First-principles data

At the HSE06+D3 level, Sc₂Co (space group No. 140) (remark: in its own antiferromagnetic order) shows a net magnetic moment per f.u. of 0.00 μ_B. According to HSE, Co₄PdNi (space group No. 187) (remark: another spin order may be lower) has a net magnetic moment per f.u. of 9.65 μ_B. According to r2SCAN+rVV10, NaAcO₂ (space group No. 14) has a net magnetic moment per f.u. of 0.00 μ_B. At the r²SCAN level, Sm₃Co₂In₄ (space group No. 174) (remark: 4f moments left out) shows a net magnetic moment per f.u. of 0.00 μ_B. According to HSE, Nd₂Te₃O₁₂ (space group No. 164) (remark: 4f moments left out) has a net magnetic moment per f.u. of 0.00 μ_B. According to LDA, MnPd₂Ni (space group No. 25) (remark: another spin order may be lower) has a net magnetic moment per f.u. of 3.99 μ_B. At the WC level, NiCoAl₂ (space group No. 123) shows a net magnetic moment per f.u. of 0.23 μ_B. At the r2SCAN+U+rVV10 level, Ca₂CoRuO₆ (space group No. 12) shows a net magnetic moment per f.u. of 0.00 μ_B.